According to rVV10, VTiS<sub>4</sub> (space group P2/m, No. 10) has a cell volume of 111.9 Å³, a number of atoms in the cell of 6 and a volume per atom of 18.64 Å³.
At the r2SCAN level, Sr2NiAu (space group Amm2) shows a unit cell volume (Z = 2) of 221.4 Å³.
According to rMS-RPBEl, BaPdRuGe2 (space group I-4m2) has a cell volume V (Z = 2) of 215.9 Å³.
At the r2SCAN level, Nb<sub>8</sub>Ta<sub>7</sub>C<sub>16</sub>Po (space group P-1, No. 2) shows a unit-cell volume of 367.7 Å³, a number of atoms in the cell of 32 and a volume per atom of 11.49 Å³.
At the revPBE level, ZrIr (space group Pm-3m, No. 221) shows a cell volume V (Z = 1) of 36.22 Å³ and a volume per atom of 18.11 Å³.
At the r2SCAN level, PbCuDy (space group P6<sub>3</sub>mc, No. 186) shows a volume of the conventional unit cell (Z = 2) of 133.1 Å³.
According to SevenNet-l3i5 (machine-learned potential), HgNi<sub>2</sub>Sc<sub>3</sub> (space group P4/mmm, No. 123) has a volume of the unit cell of 107.9 Å³ and a number of formula units Z of 1.
At the r2SCAN+rVV10 level, As16S17 (space group P2) shows a volume of the unit cell (33 atoms) of 859.6 Å³.
At the r2SCAN+U level, V<sub>4</sub>CaO<sub>8</sub> (space group Cm, No. 8) shows a unit cell volume of 290.9 Å³ and a number of formula units Z of 2.
At the vdW-DF-C09 level, ZnAu<sub>2</sub>SiS<sub>2</sub>Te<sub>2</sub> (space group C2, No. 5) shows a unit-cell volume of 408.0 Å³ and a number of atoms in the cell of 16.
At the PBEsol level, NbZr<sub>5</sub>B<sub>4</sub>C (space group C2/m, No. 12) shows a conventional cell volume (Z = 2) of 321.0 Å³.
According to HSE06, AlGaNP (space group Pmc2<sub>1</sub>, No. 26) has a conventional cell volume of 120.7 Å³ and a number of formula units Z of 2.
According to LDA, alpha-PbO (space group P4/nmm) has a unit cell volume (4 atoms) of 77.65 Å³.
At the PBE level, CrZrN<sub>2</sub> (space group P4/mmm, No. 123) shows a unit cell volume of 43.63 Å³, a number of atoms in the cell of 4 and a volume per atom of 10.91 Å³.
At the PBEsol level, Sn<sub>6</sub>W<sub>6</sub>Lu (space group P6/mmm, No. 191) shows a unit cell volume (Z = 1) of 249.2 Å³ and a volume per atom of 19.17 Å³.
At the r2SCAN level, Al<sub>2</sub>Mn<sub>5</sub>Si<sub>3</sub> (space group P2<sub>1</sub>, No. 4) shows a conventional cell volume of 507.2 Å³ and a number of formula units Z of 4.
At the r2SCAN level, Sn<sub>2</sub>Au<sub>3</sub>Sb<sub>2</sub> (space group C2/m, No. 12) shows a unit-cell volume (14 atoms) of 342.0 Å³.
According to HISS+SOC, Zr2PtPd3Si4 (space group P-4m2) has a volume of the unit cell (Z = 1) of 157.4 Å³ and a volume per atom of 15.74 Å³.
At the r2SCAN level, B1 PbSe shows a volume of the conventional unit cell (Z = 4) of 235.7 Å³.
According to r2SCAN, CrB<sub>2</sub>O<sub>6</sub> (space group Pnma, No. 62) has a cell volume (36 atoms) of 458.6 Å³.
At the r2SCAN+U level, SnFeLaSrO<sub>6</sub> (space group Pc, No. 7) shows a conventional cell volume of 256.0 Å³, a number of atoms in the cell of 20 and a volume per atom of 12.80 Å³.
At the PBEsol level, W2B (space group I4/mcm) shows a unit cell volume of 145.9 Å³ and a number of atoms in the cell of 12.
At the r2SCAN+rVV10 level, Dy<sub>3</sub>Na<sub>7</sub>Cl<sub>16</sub> (space group P-1, No. 2) shows a cell volume V of 673.7 Å³, a number of atoms in the cell of 26 and a volume per atom of 25.91 Å³.
According to r2SCAN+D3(BJ), NaCa2SbO (space group P4/mmm) has a volume of the unit cell (5 atoms) of 104.1 Å³.